DFT results

LaNi2AsN (Cmcm); r2SCAN; mean Bader charge on lanthanum atoms: 1.73 e; mean Bader charge on nickel atoms: 0.19 e; mean Bader charge on arsenic atoms: -0.59 e; mean Bader charge on nitrogen atoms: -1.51 e
tetragonal Al2Pd2Ca (I4/mmm, #139); r2SCAN; mean Bader charge on calcium atoms: 1.43 e; mean Bader charge on palladium atoms: -2.09 e; mean Bader charge on aluminum atoms: 1.37 e
orthorhombic PdZrSi (Pnma, #62); r2SCAN; mean Bader charge on zirconium atoms: 1.60 e; mean Bader charge on palladium atoms: -0.95 e; mean Bader charge on silicon atoms: -0.65 e
monoclinic In3Ta2Y4C3 (C2/c, #15); r2SCAN; mean Bader charge on yttrium atoms: 1.65 e; mean Bader charge on tantalum atoms: 1.30 e; mean Bader charge on indium atoms: -0.96 e; mean Bader charge on carbon atoms: -2.10 e
hexagonal Ga3CoHo8 (P63mc, #186); r2SCAN; mean Bader charge on holmium atoms: 1.14 e; mean Bader charge on cobalt atoms: -2.63 e; mean Bader charge on gallium atoms: -2.17 e
rhombohedral AgCuPt2 (R3m, #160); r2SCAN; mean Bader charge on platinum atoms: -0.29 e; mean Bader charge on copper atoms: 0.37 e; mean Bader charge on silver atoms: 0.20 e
TmPd2Si2 (I4/mmm); r2SCAN; mean Bader charge on thulium atoms: 1.72 e; mean Bader charge on palladium atoms: -0.85 e; mean Bader charge on silicon atoms: -0.01 e
rhombohedral Ba3TeO6 (R-3, #148); r2SCAN; mean Bader charge on barium atoms: 1.59 e; mean Bader charge on tellurium atoms: 3.39 e; mean Bader charge on oxygen atoms: -1.36 e
hexagonal Ni2ZrSrAs2 (P63/mmc, #194); r2SCAN; mean Bader charge on strontium atoms: 1.38 e; mean Bader charge on zirconium atoms: 1.70 e; mean Bader charge on nickel atoms: -0.44 e; mean Bader charge on arsenic atoms: -1.10 e
triclinic C5H9CuNO5 (P-1, #2); r2SCAN+rVV10; mean Bader charge on nitrogen atoms: -1.30 e; mean Bader charge on hydrogen atoms: 0.07 e; mean Bader charge on copper atoms: 1.21 e; mean Bader charge on carbon atoms: 1.10 e; mean Bader charge on oxygen atoms: -1.22 e
K8HBr3Cl4 (R-3m); r2SCAN+rVV10; mean Bader charge on potassium atoms: 0.84 e; mean Bader charge on hydrogen atoms: -0.80 e; mean Bader charge on bromine atoms: -0.83 e; mean Bader charge on chlorine atoms: -0.85 e
rhombohedral Pd6Ba2BP (R-3m, #166); r2SCAN; mean Bader charge on barium atoms: 1.29 e; mean Bader charge on palladium atoms: -0.34 e; mean Bader charge on boron atoms: 0.04 e; mean Bader charge on phosphorus atoms: -0.59 e
monoclinic Sc6Ge2BiSe3 (C2/m, #12); r2SCAN; mean Bader charge on scandium atoms: 1.61 e; mean Bader charge on germanium atoms: -1.93 e; mean Bader charge on bismuth atoms: -1.49 e; mean Bader charge on selenium atoms: -1.45 e
tetragonal AuCo2La5 (I4/mcm, #140); r2SCAN; mean Bader charge on lanthanum atoms: 0.94 e; mean Bader charge on cobalt atoms: -1.47 e; mean Bader charge on gold atoms: -1.78 e
Rb2NaReO4 (I-4); r2SCAN; mean Bader charge on rubidium atoms: 0.84 e; mean Bader charge on sodium atoms: 0.89 e; mean Bader charge on rhenium atoms: 2.16 e; mean Bader charge on oxygen atoms: -1.18 e
orthorhombic AlPdTb; r2SCAN; mean Bader charge on terbium atoms: 1.49 e; mean Bader charge on palladium atoms: -2.41 e; mean Bader charge on aluminum atoms: 0.92 e
tetragonal In2CaS4 (P4122, #91); r2SCAN; mean Bader charge on calcium atoms: 1.52 e; mean Bader charge on indium atoms: 1.44 e; mean Bader charge on sulfur atoms: -1.10 e
orthorhombic Sn6Ag3La2 (Cmcm, #63); r2SCAN; mean Bader charge on lanthanum atoms: 1.48 e; mean Bader charge on silver atoms: -0.49 e; mean Bader charge on tin atoms: -0.25 e
tetragonal AlGa3Pd12 (P4/mmm, #123); r2SCAN; mean Bader charge on palladium atoms: -0.32 e; mean Bader charge on gallium atoms: 0.69 e; mean Bader charge on aluminum atoms: 1.79 e
orthorhombic Zn5K2As4 (Cmcm, #63); r2SCAN; mean Bader charge on potassium atoms: 0.79 e; mean Bader charge on zinc atoms: 0.54 e; mean Bader charge on arsenic atoms: -1.06 e
orthorhombic Zn9Au2Y3 (Immm, #71); r2SCAN; mean Bader charge on yttrium atoms: 1.67 e; mean Bader charge on gold atoms: -1.14 e; mean Bader charge on zinc atoms: -0.30 e
monoclinic Ga7Ir4La3 (C2/m, #12); r2SCAN; mean Bader charge on lanthanum atoms: 1.53 e; mean Bader charge on iridium atoms: -1.46 e; mean Bader charge on gallium atoms: 0.18 e
tetragonal InTiZrSc (P4/nmm, #129); r2SCAN; mean Bader charge on scandium atoms: 1.06 e; mean Bader charge on zirconium atoms: -0.05 e; mean Bader charge on titanium atoms: 0.59 e; mean Bader charge on indium atoms: -1.60 e
tetragonal PdMgY2 (P4/mmm, #123); r2SCAN; mean Bader charge on yttrium atoms: 1.37 e; mean Bader charge on magnesium atoms: -0.57 e; mean Bader charge on palladium atoms: -2.17 e